Task: estimate the r2SCAN+rVV10 result for AlSb2Se2Cl4 (P-1).
Answer: elastic stiffness C45 0.8 GPa, elastic stiffness C46 -0.2 GPa and elastic stiffness C56 -0.1 GPa

Q: What does hybrid DFT (HSE06) give for Ti_Ag in AgAlS₂ (silver aluminum sulfide) (P3m1) (1-in-9 replacement)?
A: The ΔE_sub is 0.06 eV.

Task: estimate the r2SCAN+rVV10 result for the (100) ordered Ga₀.₈₇₅Al₀.₁₂₅Sb surface (F4̄3m).
Answer: surface energy per unit area 0.87 J/m^2

Task: estimate the DFT (r2SCAN) result for YSn (Cmcm).
Answer: compression modulus 70 GPa